RhGe on top of Ga$_2$AsSb (001) | r2SCAN with HSE06 band edges (remark: this method failed a lab check: a barrier's change between two contacts on one III–V crystal; this method failed a lab check: a barrier's change between two nitrides or other such compounds on Si or Ge) | electron injection barrier 0.24 eV | hole injection barrier 0.17 eV
ScIr$_2$ on top of α-Ga$_2$O$_3$ (11-20) | r2SCAN with HSE06 band edges (remark: this method failed its lab check) | electron injection barrier 0.70 eV | hole injection barrier 3.93 eV
hexagonal Lu (0001)/cubic CaF$_2$ (111) | r2SCAN+rVV10 with HSE06 band edges (remark: this method failed a lab check: a barrier's change between two metals on one substrate) | electron injection barrier 1.97 eV | hole injection barrier 7.52 eV
cubic Co$_2$MnAl (110)/orthorhombic PtO$_2$ (100) | r2SCAN+rVV10 with HSE06 band edges (remark: this method failed a lab check: a barrier's change between two metals on one substrate) | electron injection barrier 0.95 eV | hole injection barrier 1.17 eV
ScP on top of Si (110) | r2SCAN with HSE06 band edges (remark: this method failed its lab check) | electron injection barrier 0.67 eV | hole injection barrier 0.45 eV
amorphous Ta0.9B0.1O2.4 on Si | r2SCAN with hybrid band edges (remark: a learned potential made the glass; this method failed its lab check) | conduction band offset (CBO, Ta$_{0.9}$B$_{0.1}$O$_{2.4}$ relative to Si) 0.536 eV | valence band offset (VBO, hole barrier) 3.937 eV
V$_3$Si on top of Ga$_2$AsSb (001) | r2SCAN with HSE06 band edges (remark: this method failed a lab check: a barrier's change between two contacts on one III–V crystal; this method failed a lab check: a barrier's change between two nitrides or other such compounds on Si or Ge) | electron injection barrier 0.23 eV | hole injection barrier 0.18 eV
hexagonal TaS$_2$ (0001)/hexagonal CdSe (0001)A | r2SCAN+rVV10 with HSE06 band edges (remark: this method failed a lab check: a barrier's change between two metals on one substrate) | electron injection barrier 1.30 eV | hole injection barrier 0.156 eV
SrVO$_3$ on top of 4H-SiC (000-1) | r2SCAN with HSE06 band edges (remark: this method failed its lab check) | electron injection barrier 2.30 eV | hole injection barrier 0.83 eV
AuIn$_2$ (111)/1L WSe$_2$ contact | r2SCAN+rVV10 with HSE06 band edges (remark: this method failed a lab check: a barrier's change between two contacts, against spectra) | electron injection barrier 0.760 eV | hole injection barrier 0.989 eV
I4/mmm NbPd3(001) on I-4 Cu2ZnSnS4(100) | r2SCAN+rVV10 with HSE06 band edges (remark: this method failed a lab check: a barrier's change between two metals on one substrate) | electron injection barrier 0.639 eV | hole injection barrier 0.690 eV
cubic RuAl (100)/orthorhombic SrHfO$_3$ (010) | r2SCAN+rVV10 with HSE06 band edges (remark: this method failed a lab check: a barrier's change between two metals on one substrate) | electron injection barrier 2.84 eV | hole injection barrier 2.90 eV
tetragonal In (110)/cubic GaN (110) | r2SCAN+rVV10 with HSE06 band edges (remark: this method failed a lab check: a barrier's change between two metals on one substrate) | electron injection barrier 0.888 eV | hole injection barrier 2.12 eV
Sc (0001)/1L SnSe contact | r2SCAN+rVV10 with HSE06 band edges (remark: the sheet didn't stay whole; this method failed a lab check: a barrier's change between two contacts, against spectra) | electron injection barrier 0.803 eV | hole injection barrier 0.742 eV
a-Zr$_{0.9}$Sn$_{0.1}$O$_2$/4H-SiC insulator-semiconductor interface | r2SCAN with hybrid band edges (remark: a learned potential made the glass; this method failed a lab check: barrier for electrons) | conduction band offset (CBO, Zr$_{0.9}$Sn$_{0.1}$O$_2$ relative to 4H-SiC) 0.301 eV
hexagonal WC (10-10)/orthorhombic BaI$_2$ (100) | r2SCAN+rVV10 with HSE06 band edges (remark: this method failed a lab check: a barrier's change between two metals on one substrate) | electron injection barrier 2.51 eV | hole injection barrier 1.38 eV
ScSi on Si(110) | r2SCAN with HSE06 band edges | electron injection barrier 0.430 eV | hole injection barrier 0.689 eV
orthorhombic W$_2$C (010)/cubic Si (110) | r2SCAN+rVV10 with HSE06 band edges (remark: this method failed a lab check: a barrier's change between two metals on one substrate) | electron injection barrier 0.759 eV | hole injection barrier 0.357 eV
trigonal PdTe$_2$ (0001)/hexagonal MoTe$_2$ (0001) | r2SCAN+rVV10 with HSE06 band edges (remark: this method failed a lab check: a barrier's change between two metals on one substrate) | electron injection barrier 0.613 eV | hole injection barrier 0.596 eV
tetragonal NbPd$_3$ (001)/cubic KH (100) | r2SCAN+rVV10 with HSE06 band edges (remark: this method failed a lab check: a barrier's change between two metals on one substrate) | electron injection barrier 0.16 eV | hole injection barrier 4.35 eV
cubic Ag (110)/orthorhombic BaMgF$_4$ (010) | r2SCAN+rVV10 with HSE06 band edges (remark: this method failed a lab check: a barrier's change between two metals on one substrate) | electron injection barrier 2.75 eV | hole injection barrier 6.72 eV
Gd$_3$Si$_5$ on top of Si (100), with N segregation | r2SCAN with HSE06 band edges (remark: this method failed its lab check; 4f levels left out) | electron injection barrier 0.40 eV | hole injection barrier 0.72 eV
hexagonal TiB$_2$ (0001)/orthorhombic Sb$_2$S$_3$ (100) | r2SCAN+rVV10 with HSE06 band edges (remark: this method failed a lab check: a barrier's change between two metals on one substrate) | electron injection barrier 1.41 eV | hole injection barrier 0.37 eV
NiSi$_2$ on top of Si (100), with S segregation | r2SCAN with HSE06 band edges (remark: this method failed its lab check) | electron injection barrier 0.05 eV | hole injection barrier 1.07 eV
LaGa$_2$ on top of AlN (000-1) | r2SCAN with HSE06 band edges (remark: this method failed its lab check) | electron injection barrier 2.92 eV | hole injection barrier 2.69 eV
orthorhombic Y$_4$C$_5$ (010)/orthorhombic TiP$_2$S$_6$ (110) | r2SCAN+rVV10 with HSE06 band edges (remark: this method failed a lab check: a barrier's change between two metals on one substrate) | electron injection barrier 0.363 eV | hole injection barrier 1.96 eV
V on top of ZnSe (110) | r2SCAN with HSE06 band edges (remark: this method failed a lab check: a barrier's change between two contacts on one III–V crystal; this method failed a lab check: a barrier's change between two nitrides or other such compounds on Si or Ge) | electron injection barrier 0.50 eV | hole injection barrier 1.79 eV
cubic SrPd$_2$ (111)/hexagonal MoSe$_2$ (0001) | r2SCAN+rVV10 with HSE06 band edges (remark: this method failed a lab check: a barrier's change between two metals on one substrate) | electron injection barrier 0.35 eV | hole injection barrier 1.05 eV
Ga on top of BeTe (001) | r2SCAN with HSE06 band edges (remark: this method failed a lab check: a barrier's change between two contacts on one III–V crystal; this method failed a lab check: a barrier's change between two nitrides or other such compounds on Si or Ge) | electron injection barrier 1.64 eV | hole injection barrier 0.77 eV
NiAs$_2$ on top of GaN (0001) | r2SCAN with HSE06 band edges (remark: this method failed its lab check) | electron injection barrier 0.77 eV | hole injection barrier 2.38 eV
P-6m2 ZrTe(10-10) on I4/mmm Ca4Bi2O(001) | r2SCAN+rVV10 with HSE06 band edges (remark: this method failed a lab check: a barrier's change between two metals on one substrate) | electron injection barrier 1.49 eV | hole injection barrier -0.56 eV
Ga (010) deposited on LiTaO$_3$ (10−10) (lithium niobate type) | r2SCAN+rVV10 with HSE06 band edges | electron injection barrier 1.22 eV